DFT-r2SCAN gives Zr5Sn3B (No. 193) an energy above hull (E_hull) of 0.0 meV atom⁻¹, an atomisation energy per atom of 5.68 eV/atom, an electronic DOS g(EF) of 0.54 per eV per atom, a γ_band of 11.43 mJ/(mol K²), a mass per unit volume of 7.40 g cm⁻³ and a ΔHf (incl. SOC) of -0.743 eV/atom.
DFT-r2SCAN predicts that Sr6Os2ON6 (No. 148) has an energy above hull (E_hull) of 0.0 meV atom⁻¹, an atomisation energy per atom of 4.93 eV/atom, an electronic DOS g(EF) of 0.30 per eV per atom, a γ_band of 10.6 mJ/(mol K²), a mass per unit volume of 6.04 g cm⁻³ and a ΔHf (incl. SOC) of -1.026 eV/atom.